formula & symmetry & theory & unit cell volume [Å³] & number of formula units Z \\
\hline
TaNbC2 & P-3m1 & PET-OMAD-S (machine-learned potential) & 45.57 & 1 \\